First-principles data

RbKFe2F6 in I422, #97 | r2SCAN+U | net magnetic moment: 0.00 μB per formula unit
LiSrCuClF5 in P1, #1 | HISS (remark: another spin order may be lower) | net magnetic moment: 2.00 μB per formula unit
LaYCl6 in P-3, #147 | r²SCAN | net magnetic moment: 0.00 μB per formula unit
DyCuGe in P6_3mc, #186 | GGA-PBE (remark: 4f moments left out) | net magnetic moment: 0.00 μB per formula unit
Dy2O2S in P-3m1 | GGA-PBEsol (remark: other calculations of this phase find no net moment) | net magnetic moment: 10.0 μB per formula unit
TaNb8O in Immm, #71 | r²SCAN | net magnetic moment: 0.00 μB per formula unit
VSnS2Se2 in C2/m | LDA (remark: another spin order may be lower) | net magnetic moment: 0.79 μB per formula unit
CaYZnIn in P4mm, #99 | r²SCAN | net magnetic moment: 0.21 μB per formula unit